Computed values

BaMg₂AgAu [#107]
functional: r²SCAN
energy above the ground-state hull: 20 meV/atom
atomization energy per atom: 2.78 eV per atom
DOS(EF): 0.45 per eV per atom
unenhanced Sommerfeld coefficient γ: 5.35 mJ/(mol K²)
mass density: 6.30 g/cm^3
formation energy with SOC: -0.438 eV per atom

CaAg₂Sn₂ [#12]
functional: r²SCAN
energy above the ground-state hull: 40 meV/atom
atomization energy per atom: 3.17 eV per atom
DOS(EF): 0.34 per eV per atom
unenhanced Sommerfeld coefficient γ: 4.00 mJ/(mol K²)
mass density: 6.69 g/cm^3
formation energy with SOC: -0.300 eV per atom

In₆Ga₇ [#166]
functional: r²SCAN
energy above the ground-state hull: 96 meV/atom
atomization energy per atom: 2.54 eV per atom
DOS(EF): 0.41 per eV per atom
unenhanced Sommerfeld coefficient γ: 12.5 mJ/(mol K²)
mass density: 6.84 g/cm^3

CoNi₄Ga₅ [#123]
functional: r²SCAN
energy above the ground-state hull: 49 meV/atom
atomization energy per atom: 4.08 eV per atom
DOS(EF): 0.39 per eV per atom
unenhanced Sommerfeld coefficient γ: 9.1 mJ/(mol K²)
mass density: 8.98 g/cm^3